DFT results

Calculations on LaCuZnSbP in No. 156 with PBE yield a magnetic moment per formula unit of 0.00 μB.

Calculations on bismuth iron oxide in No. 160 with revTPSS (remark: other calculations of this phase find no net moment) yield a magnetic moment per formula unit of 3.39 μB.

Calculations on silver chromium diselenide in No. 186 with r2SCAN (remark: the magnetic order is undecided) yield a magnetic moment per formula unit of 3.0 μB.

Calculations on FePt4 in R-3m with MS-PBEl yield a magnetic moment per formula unit of 3.78 μB.

With r2SCAN+rVV10, we obtain for FeNi₃ in No. 139 a magnetic moment per formula unit of 5.06 μB.

With PBEsol, we obtain for SmTeF in No. 129 (remark: other calculations of this phase find no net moment) a magnetic moment per formula unit of 5.27 μB.

Calculations on TlAs in P212121 with r2SCAN+rVV10 yield a magnetic moment per formula unit of 0.00 μB.

With r2SCAN, we obtain for ScZr₂Co in No. 99 a magnetic moment per formula unit of 0.81 μB.

With LDA (VWN), we obtain for cerium oxytelluride in No. 164 (remark: another spin order may be lower) a magnetic moment per formula unit of 1.90 μB.

Calculations on Pb₃IF₅ in No. 63 with PBE yield a magnetic moment per formula unit of 0.00 μB.

With r2SCAN, we obtain for FeAuSi₂ in No. 31 (remark: another spin order may be lower) a magnetic moment per formula unit of 1.02 μB.

Calculations on K₂CuAuCl₆ in No. 12 with r2SCAN+rVV10 yield a magnetic moment per formula unit of 0.00 μB.

With r2SCAN, we obtain for Cs₄CdSe₃ in No. 174 a magnetic moment per formula unit of 0.00 μB.

Calculations on NaNbMoO₆ in No. 7 with r2SCAN yield a magnetic moment per formula unit of 0.00 μB.

With r2SCAN, we obtain for SrCo₄CrO₇ in No. 36 (remark: another spin order may be lower) a magnetic moment per formula unit of 2.1 μB.

With r2SCAN+rVV10, we obtain for TlRuH₂Cl₈ in No. 2 a magnetic moment per formula unit of 0.00 μB.